Simulation summary

With r²SCAN, we obtain for SrNi2Zn in R3m a mean atomic volume of 19.3 Å^3/atom. With HSE06 + spin-orbit coupling, we obtain for GaN/In0.1875Al0.8125N on GaN(10−10) a conduction band offset E_c(In0.1875Al0.8125N) − E_c(GaN) of 0.216 eV, a calculated band gap of GaN of 3.222 eV and a calculated band gap of In0.1875Al0.8125N of 3.589 eV. With r²SCAN, we obtain for Na2MgSi in P63/mmc a conduction-band effective mass of 0.28 m_0. Calculations on ScSi2 in Cmcm with r²SCAN yield a hyperbolic spectral bandwidth Δ(ħω) of 0.00 eV and a mean interband ε″ (800–2500 nm) of 28. Calculations on TlIn2Br3 in P21/m with HSE yield a calculated smallest valence-to-conduction band separation at the same k-point of 2.25 eV, a calculated energy gap including spin-orbit interaction of 2.00 eV and a calculated lowest direct bandgap including spin-orbit interaction of 2.15 eV. With r2SCAN+rVV10, we obtain for Y6ZnTe5 in C2/m an absorptive part of the interband relative permittivity at 0.5 eV of 11, an absorptive part of the interband relative permittivity at 0.75 eV of 11, an absorptive part of the interband relative permittivity at 1 eV of 16, an absorptive part of the interband relative permittivity at 1.25 eV of 12, an absorptive part of the interband relative permittivity at 1.5 eV of 8.8 and an absorptive part of the interband relative permittivity at 2 eV of 7.0. Calculations on Hf2Cu7 in C2/m with r²SCAN yield a CIE 1976 lightness of 81, an a* (CIELAB colour) of 2, a CIE b* of 5 and a CIE 1976 a,b chroma of 5. With r2SCAN shifted to the HSE06 gap, we obtain for Li2YAtO6 in R-3 a photon energy at which the direct absorption coefficient reaches 1 μm⁻¹ of 3.26 eV, a calculated absorption onset energy minus bandgap of 0.23 eV, a photon energy at which the direct absorption coefficient reaches 10 μm⁻¹ of 3.64 eV, a direct absorption coefficient at 589 nm of 0.00 per μm and a photovoltaic efficiency limit of a 0.5 μm film from direct optical transitions of 2.3 %. Calculations on Nb2Fe3Pt4 in C2/m with r²SCAN yield a Fermi-level DOS including spin-orbit effects of 0.60 per eV per atom and a cohesive energy per atom with spin-orbit coupling (SOC) of 5.68 eV/atom. With r2SCAN+U, we obtain for Sr4CoTaO8 in Cmmm a band gap pressure coefficient of 34.0 meV/GPa, a calculated change in band gap per unit volumetric strain of -4.80 eV, a calculated change in the smallest direct energy gap per unit volumetric strain of -4.80 eV and a bulk modulus of 141 GPa. Calculations on the Sm_{Sr} defect in BaSr2F6 in I4/mmm with HSE (remark: 4f levels left out) yield a donor level (0/+) above E_v of 7.99 eV and a donor level (0/+) below E_c of 0.67 eV. Calculations on Ta2Re4Mo in C2/m with HSE yield a ΔH_f of -0.19 eV/atom. With r²SCAN, we obtain for La2Ni3Ge in P-6m2 (remark: metallic, and in good metals electrons carry most of the heat) an electronic contribution to the thermal conductivity at 300 K (Wiedemann–Franz law) of 19 W/(m·K), a ratio of bulk to shear moduli (K/G) of 3.10, a longitudinal speed of sound of 4.26 km/s, a shear-wave speed c_s of 2.02 km/s, an average acoustic velocity of 2.27 km/s, a θ_D of 249 K and a κ_min of 0.62 W/(m·K). Calculations on NiPdAs in P-62m with r²SCAN yield a free-carrier plasma frequency of 4.0 eV, a ⟨v_F²⟩^(1/2) of 0.37 ×10⁶ m/s, a density of states at the Fermi level for both spins of 0.63 per eV per atom, an electron-phonon coupling strength of 0.51, a transport e-ph coupling strength (λ_tr) of 0.56 and a λ_tr-weighted median phonon energy of 11 meV. With r²SCAN, we obtain for Ag2ScAlO4 in P-3m1 (at 300 K) a κ_L along a of 18 W/(m·K), a LTC along the b-axis of 18 W/(m·K) and a lattice thermal conductivity along [001] of 23 W/(m·K). Calculations on YCrGeO5 in Pbam with r2SCAN+U yield a m_e*[010] of 0.80 m_0, a c-axis electron effective mass of 1.6 m_0 and a m_e* along a of 1.8 m_0. Calculations on the (001) surface of V4GaS8 in F-43m (9.5 Å film) with GGA-PBEsol yield a WF of 5.13 eV. Calculations on Ca2HfO4 in Pbca (at 600 K) with r²SCAN yield a frequency below which phonons contribute 50% of κ_L in 100 nm grains of 72 1/cm and a frequency below which phonons contribute 90% of κ_L in 100 nm grains of 287 1/cm. Calculations on AuSbTe2 in Cmmm with WC (remark: doubtful) yield a Fermi velocity averaged over the Fermi surface of 8.818 10⁵ m/s. Calculations on In2MnZnF6 in Fm-3m (-1% biaxial strain in the (110) plane) with GGA-PBEsol yield a largest atomic spin magnetic moment of 4.307 μB, a strain energy per atom of 0.911 meV/atom and a mean in-plane stress (negative in compression) of -1.023 GPa. Calculations on C4H9NO in P21/c with r2SCAN+rVV10 yield an E_above_hull of 53 meV/atom, an E_coh per atom of 4.32 eV/atom and a calculated density of 1.22 g/cm^3. With HSE, we obtain for ZrIr (001) in Cmcm (8.6 Å film) (remark: doubtful: it includes the strain energy of another functional's geometry) a surface energy σ of 2.27 J/m2. Calculations on Sc3OsC4 in Immm with r²SCAN yield a C44 of 148 GPa, a C55 of 126 GPa and a C66 of 139 GPa. With r²SCAN, we obtain for ZrTaNb2 in P4/mmm an absorption cross section per unit volume of a small sphere in water from 400 to 700 nm of 17 μm²/μm³ and an absorption cross section per unit volume of a small sphere in water from 700 to 1350 nm of 3.3 μm²/μm³.